Calculated properties

Formula; Symmetry; Method; Occupation n_5s per Sn atom; Occupied Sn 5s band centre relative to E_F [eV]; Occupation n_5p per Sn atom; Occupied Sn 5p band centre relative to E_F [eV]; Occupation n_3p per P atom; Occupied P 3p band centre relative to E_F [eV]
LaRu2SnP; P4/nmm; r²SCAN; 1.3; -8.13; 2.6; -3.73; 3.4; -4.82